Within r2SCAN+rVV10, C7H9N3S (P2_1/c, no. 14) is found to have an energy above hull of 206 meV/atom, a cohesive energy of 4.65 eV/atom and a density of 1.43 g/cm³.
Within DFT-r2SCAN, AuGeSiP3 (Cm, no. 8) (remark: metallic, and in good metals electrons carry most of the heat) is found to have a bulk over shear modulus of 2.11, a longitudinal sound speed of 5.29 km/s, a transverse sound speed of 2.85 km/s, a mean sound speed of 3.18 km/s, a Debye temperature of 350 K and a minimum lattice thermal conductivity of 0.83 W/(m K).
Fe3CoGa (Cm, no. 8) was studied in DFT-r2SCAN, where its states at the Fermi level per eV per atom of its element (Fe 3d) equals 0.45, its states at the Fermi level per eV per atom of its element (Co 3d) equals 0.35, its states at the Fermi level per eV per atom of its element (Ga 4s) equals 0.045 and its states at the Fermi level per eV per atom of its element (Ga 4p) equals 0.23.
The (100) surface of Ba6Sn2NF (Fm-3m) (ending in Ba over 2 Sn) was studied in r2SCAN+rVV10, where its work function equals 2.88 eV.
KBaBP2O8 (Cc, no. 9) was studied in DFT-r2SCAN, where its energy of formation equals -2.75 eV/atom.
Within r2SCAN+rVV10, K2Ag2SnS4 (P2/c, no. 13) is found to have a nearest neighbours (Sn–S) of 2.41 Å, a nearest neighbours (Ag–S) of 2.48 Å and a nearest neighbours (K–S) of 3.21 Å.
Within DFT-r2SCAN, Sc6Ga2CO(1 0 1) (P4/mmm, no. 123) (Sc2O termination above ScGa) is found to have a work function of 2.49 eV.
Within PET-OMAD-S (machine-learned potential), ZnNbPt2 (P4/mmm) is found to have a bulk modulus of 199 GPa.